{"formula": "Sr2Cu4Ge3Si", "sg": "P-4m2", "xc": "r2SCAN meta-GGA", "hyperbolic window width [eV]": 0.00, "absorptive part ε2 of the interband dielectric function averaged from 800 to 2500 nm": 24}
{"formula": "Mg-Ga compound MgGa4", "sg": "I4/mmm, No. 139", "xc": "r2SCAN meta-GGA", "hyperbolic window width [eV]": 0.00, "absorptive part ε2 of the interband dielectric function averaged from 800 to 2500 nm": 40}
{"formula": "Ba-Pd-Ga-Sn compound Ba2PdGa3Sn4", "sg": "P-4m2, No. 115", "xc": "r2SCAN meta-GGA", "hyperbolic window width [eV]": 0.00, "absorptive part ε2 of the interband dielectric function averaged from 800 to 2500 nm": 36}
{"formula": "La-Cu-Al compound La3CuAl3", "sg": "C2/m, No. 12", "xc": "r2SCAN meta-GGA", "hyperbolic window width [eV]": 0.00, "absorptive part ε2 of the interband dielectric function averaged from 800 to 2500 nm": 40}
{"formula": "YMg3Ir", "sg": "P21/m", "xc": "r2SCAN meta-GGA", "hyperbolic window width [eV]": 0.00, "absorptive part ε2 of the interband dielectric function averaged from 800 to 2500 nm": 43}
{"formula": "calcium iridium gallium germanide Ca2Ir4Ga3Ge", "sg": "P-4m2, No. 115", "xc": "r2SCAN meta-GGA", "hyperbolic window width [eV]": 0.00, "absorptive part ε2 of the interband dielectric function averaged from 800 to 2500 nm": 33}
{"formula": "Ca-Mg-Cu compound Ca3MgCu2", "sg": "C2/m, No. 12", "xc": "r2SCAN meta-GGA", "hyperbolic window width [eV]": 0.00, "absorptive part ε2 of the interband dielectric function averaged from 800 to 2500 nm": 30}
{"formula": "Mg-Ag-Ga compound Mg2AgGa3", "sg": "Pmm2, No. 25", "xc": "r2SCAN meta-GGA", "hyperbolic window width [eV]": 0.00, "absorptive part ε2 of the interband dielectric function averaged from 800 to 2500 nm": 35}
{"formula": "rhodium palladium antimonide RhPdSb", "sg": "P4/nmm, No. 129", "xc": "r2SCAN meta-GGA", "hyperbolic window width [eV]": 0.00, "absorptive part ε2 of the interband dielectric function averaged from 800 to 2500 nm": 28}
{"formula": "LiHfSnS4", "sg": "Imma", "xc": "r2SCAN meta-GGA", "hyperbolic window width [eV]": 0.20, "absorptive part ε2 of the interband dielectric function averaged from 800 to 2500 nm": 0.55}
{"formula": "Y2PtAu", "sg": "Amm2", "xc": "r2SCAN meta-GGA", "hyperbolic window width [eV]": 0.00, "absorptive part ε2 of the interband dielectric function averaged from 800 to 2500 nm": 38}
{"formula": "Mg-Zn-Ga compound Mg2Zn2Ga3", "sg": "C2/m, No. 12", "xc": "r2SCAN meta-GGA", "hyperbolic window width [eV]": 0.00, "absorptive part ε2 of the interband dielectric function averaged from 800 to 2500 nm": 59}
{"formula": "Mg-In-Ga compound Mg5InGa2", "sg": "Imm2, No. 44", "xc": "r2SCAN meta-GGA", "hyperbolic window width [eV]": 0.00, "absorptive part ε2 of the interband dielectric function averaged from 800 to 2500 nm": 58}
{"formula": "La-Rh-Ga compound La2RhGa8", "sg": "P4/mmm, No. 123", "xc": "r2SCAN meta-GGA", "hyperbolic window width [eV]": 0.00, "absorptive part ε2 of the interband dielectric function averaged from 800 to 2500 nm": 46}
{"formula": "Mg-In-Bi compound Mg2In3Bi4", "sg": "C2/m, No. 12", "xc": "r²SCAN+rVV10", "hyperbolic window width [eV]": 0.00, "absorptive part ε2 of the interband dielectric function averaged from 800 to 2500 nm": 51}
{"formula": "Mg8AgZn2", "sg": "C2/m", "xc": "r2SCAN meta-GGA", "hyperbolic window width [eV]": 0.00, "absorptive part ε2 of the interband dielectric function averaged from 800 to 2500 nm": 60}
{"formula": "Ca-Rh-Al compound CaRhAl", "sg": "Pbcm, No. 57", "xc": "r2SCAN meta-GGA", "hyperbolic window width [eV]": 0.00, "absorptive part ε2 of the interband dielectric function averaged from 800 to 2500 nm": 31}
{"formula": "Mg-Rh-Ag compound Mg5RhAg", "sg": "P4/mmm, No. 123", "xc": "r2SCAN meta-GGA", "hyperbolic window width [eV]": 0.00, "absorptive part ε2 of the interband dielectric function averaged from 800 to 2500 nm": 38}
{"formula": "calcium platinum gold germanide Ca2Pt4AuGe3", "sg": "P-4m2, No. 115", "xc": "r2SCAN meta-GGA", "hyperbolic window width [eV]": 0.00, "absorptive part ε2 of the interband dielectric function averaged from 800 to 2500 nm": 33}
{"formula": "Rh-Cu-Zn compound RhCu2Zn3", "sg": "Cmmm, No. 65", "xc": "r2SCAN meta-GGA", "hyperbolic window width [eV]": 0.00, "absorptive part ε2 of the interband dielectric function averaged from 800 to 2500 nm": 39}
{"formula": "Sr2ScPd4Sn3", "sg": "P-4m2", "xc": "r2SCAN meta-GGA", "hyperbolic window width [eV]": 0.00, "absorptive part ε2 of the interband dielectric function averaged from 800 to 2500 nm": 35}
{"formula": "Y-Au-Zn compound Y2Au5Zn5", "sg": "Pmmm, No. 47", "xc": "r2SCAN meta-GGA", "hyperbolic window width [eV]": 0.00, "absorptive part ε2 of the interband dielectric function averaged from 800 to 2500 nm": 44}
{"formula": "Sc6Ge2PSe3", "sg": "C2/m, No. 12", "xc": "r2SCAN meta-GGA", "hyperbolic window width [eV]": 0.00, "absorptive part ε2 of the interband dielectric function averaged from 800 to 2500 nm": 8.3}
{"formula": "Cu-Ga compound CuGa5", "sg": "Cmmm, No. 65", "xc": "r2SCAN meta-GGA", "hyperbolic window width [eV]": 0.00, "absorptive part ε2 of the interband dielectric function averaged from 800 to 2500 nm": 66}
{"formula": "TaNb2Pt3", "sg": "Pmma", "xc": "r2SCAN meta-GGA", "hyperbolic window width [eV]": 0.00, "absorptive part ε2 of the interband dielectric function averaged from 800 to 2500 nm": 50}
{"formula": "scandium iron boride ScFe4B2", "sg": "Cmmm, No. 65", "xc": "r2SCAN meta-GGA", "hyperbolic window width [eV]": 0.00, "absorptive part ε2 of the interband dielectric function averaged from 800 to 2500 nm": 47}
{"formula": "Pd2SbTe3", "sg": "P-3m1, No. 164", "xc": "r2SCAN meta-GGA", "hyperbolic window width [eV]": 0.00, "absorptive part ε2 of the interband dielectric function averaged from 800 to 2500 nm": 55}
{"formula": "Ni12SnSb3", "sg": "P4/mmm", "xc": "r2SCAN meta-GGA", "hyperbolic window width [eV]": 0.00, "absorptive part ε2 of the interband dielectric function averaged from 800 to 2500 nm": 40}
{"formula": "Y2MgAu4Al3", "sg": "P-4m2", "xc": "r2SCAN meta-GGA", "hyperbolic window width [eV]": 0.00, "absorptive part ε2 of the interband dielectric function averaged from 800 to 2500 nm": 33}
{"formula": "La-Ir-Au compound La4Ir2Au5", "sg": "P2/m, No. 10", "xc": "r2SCAN meta-GGA", "hyperbolic window width [eV]": 0.00, "absorptive part ε2 of the interband dielectric function averaged from 800 to 2500 nm": 32}
{"formula": "Sc-Pt-In compound Sc2Pt3In", "sg": "P-3m1, No. 164", "xc": "r2SCAN meta-GGA", "hyperbolic window width [eV]": 0.00, "absorptive part ε2 of the interband dielectric function averaged from 800 to 2500 nm": 45}
{"formula": "Ca3Zn8Sn3", "sg": "Immm", "xc": "r2SCAN meta-GGA", "hyperbolic window width [eV]": 0.00, "absorptive part ε2 of the interband dielectric function averaged from 800 to 2500 nm": 52}